Calculated properties

Compound, Symmetry, Functional, Result
NaLiGeO₃, "C2, No. 5", r2SCAN, unit-cell volume 299.0 Å³; number of formula units Z 4
La2GdAg, I4/mmm, PET-OMat-S (machine-learned potential), cell volume (16 atoms) 497.0 Å³; volume per atom 31.06 Å³
Ho (holmium), "P6₃/mmc, No. 194", CHGNet 0.3.0 (machine-learned potential), cell volume V (2 atoms) 61.98 Å³
Sr2NdMn3O9, C2/c, r2SCAN, volume of the unit cell (Z = 4) 669.6 Å³
Y₃CrO₆, "R3, No. 146", r2SCAN+U, unit cell volume (hexagonal axes) 392.7 Å³; number of atoms in the cell 30
HoTiCo₁₁, "Imm2, No. 44", PBE, unit cell volume 322.4 Å³; number of atoms in the cell 26
PbFe2F6, Fddd, PBE+U, unit cell volume (72 atoms) 1140 Å³
half-Heusler VNiAs, -, PBE, conventional cell volume (12 atoms) 178.0 Å³